DFT results

With r²SCAN+rVV10, we obtain for GaSi2O6 (P-1, No. 2) a total magnetic moment of 0.00 μB/formula unit.